Fe6NiPt5 in Immm, No. 71, +2% isotropic strain within the (100) plane / DFT-PBEsol / DOS within ~0.4 eV of EF 0.780 states/eV per atom / spin polarisation in the vicinity of the Fermi level -30.04 % / highest spin magnetic moment among all atomic sites 2.877 μ_B / strain energy Es 7.737 meV atom⁻¹ / mean biaxial stress (tension positive) 4.599 GPa
Pd8SbP2 in C2/m, +1.5% biaxial strain in the (100) plane / BEEF-vdW / DOS within ~0.4 eV of EF 0.414 states/eV per atom
AlIn6PSb6 in Imm2, No. 44, keeping the Ga6AlPSb6 lattice / DFT-PBEsol / DOS within ~0.4 eV of EF 0.047 states/eV per atom
CoFe in P-6m2, No. 187 / r2SCAN+rVV10 / DOS within ~0.4 eV of EF 0.978 states/eV per atom / spin polarisation in the vicinity of the Fermi level -73.85 % / highest spin magnetic moment among all atomic sites 2.745 μ_B; vs lab value: CoFe (Pm-3m): ordered moment 2.9 μB (for Fe, ordered alloy, neutron diffraction and magnetometer)
Sc6CoPtCu4 in C2/m / DFT (LDA) / DOS within ~0.4 eV of EF 0.727 states/eV per atom
Nb2GaC MAX phase in P63/mmc, Bi substituting for Nb, 1 in 16 / N12 / DOS within ~0.4 eV of EF 0.437 states/eV per atom
BaNi2S6Sr in P-6m2, No. 187, 1/1 superlattice / DFT-PBEsol / DOS within ~0.4 eV of EF 0.542 states/eV per atom / maximum phonon frequency at Γ (simulation cell) 359.9 1/cm
Ag2Au7In2 in C2/m, No. 12, neutral silver on the gold site (10-fold site), 33-site supercell / DFT (LDA) / DOS within ~0.4 eV of EF 0.306 states/eV per atom
Cu4In2ScTi in P4/mmm, No. 123, P4/mmm-ordered, unlike-pair fraction 100% / DFT (r2SCAN) / DOS within ~0.4 eV of EF 0.332 states/eV per atom
ScAg3Al2 in P63/mmc, neutral Al-on-Sc antisite, 36-atom cell / hybrid DFT (HSE06) / DOS within ~0.4 eV of EF 0.347 states/eV per atom
C2NbTa in P31m, No. 157, neutral niobium monovacancy (3-fold site), 36-site supercell / rMS-RPBEl / DOS within ~0.4 eV of EF 0.370 states/eV per atom
PtRhVZn in I-4m2, No. 119 / r2SCAN+D3(BJ)-ATM / DOS within ~0.4 eV of EF 0.586 states/eV per atom / spin polarisation in the vicinity of the Fermi level 36.70 % / highest spin magnetic moment among all atomic sites 0.931 μ_B